First-principles data

formula; space group; functional; theoretical lowest direct bandgap [eV]
ScInF6; Fm-3m; HSE06; 8.33